PBE run on Pt [Fm-3m, No. 225] finished: mean density of states in a window of roughly ±0.4 eV centred on E_F = 1.557 states/eV per atom
PBEsol run on Ta [Im-3m] finished: mean density of states in a window of roughly ±0.4 eV centred on E_F = 1.279 states/eV per atom, Hill shear modulus = 72.72 GPa, Hill Young's modulus E_H = 195.6 GPa, C11 = 293.9 GPa, C12 = 168.9 GPa, C44 = 80.45 GPa; vs lab value: shear modulus 68.6 GPa (bcc), Young's modulus 185.7 GPa (isotropic), C11 267 GPa (bcc), C12 161 GPa (bcc, single crystal, 298 K), C44 82.5 GPa (single crystal, 293 K, adiabatic)
revPBE run on AlB2 [P6/mmm, No. 191] finished: mean density of states in a window of roughly ±0.4 eV centred on E_F = 0.122 states/eV per atom
PBEsol run on Hf2CN [R-3m, No. 166], -0.5% biaxial strain in the (0001) plane ({111} of the parent cubic lattice) finished: mean density of states in a window of roughly ±0.4 eV centred on E_F = 0.241 states/eV per atom
PBE run on rocksalt InN [Fm-3m, No. 225] finished: mean density of states in a window of roughly ±0.4 eV centred on E_F = 0.051 states/eV per atom
r2SCAN run on RuRhAl2 [P2/m, No. 10], P4/mmm-ordered (remark: doubtful) finished: mean density of states in a window of roughly ±0.4 eV centred on E_F = 0.358 states/eV per atom
PBEsol run on Nb2C [Pnma, No. 62], neutral vacancy on the carbon sublattice (VC), 24-site supercell finished: mean density of states in a window of roughly ±0.4 eV centred on E_F = 0.601 states/eV per atom
PBE run on Cd6SnSb [P4/mmm], Pb substituting for Cd (next to 8 Cd and 2 Sb), 8.33% Pb (remark: doubtful: it relaxed to a cell whose proportions differ from the given one's by over 8%) finished: mean density of states in a window of roughly ±0.4 eV centred on E_F = 0.430 states/eV per atom
PBEsol run on Hf2GaSb3 [P-4m2, No. 115], neutral vacancy on the antimony sublattice (VSb) (9-fold site), 24-site supercell finished: mean density of states in a window of roughly ±0.4 eV centred on E_F = 0.454 states/eV per atom
SCAN run on Mg3In [P63/mmc] finished: mean density of states in a window of roughly ±0.4 eV centred on E_F = 0.401 states/eV per atom
r2SCAN run on Cd3Pb [Pm-3m] (remark: doubtful) finished: mean density of states in a window of roughly ±0.4 eV centred on E_F = 0.398 states/eV per atom
PBEsol run on D022 TaAl3 finished: mean density of states in a window of roughly ±0.4 eV centred on E_F = 0.189 states/eV per atom, Hill shear modulus = 109.6 GPa, Hill Young's modulus E_H = 260.6 GPa, C11 = 260.4 GPa, C12 = 102.4 GPa, C13 = 59.33 GPa